According to r²SCAN, Al2Ti2SnGeSiO13 (space group P3) (temperature: 300) has a c-axis κ_lat at 300 K from first-principles Boltzmann transport (r²SCAN) of 7.71 W/m-K.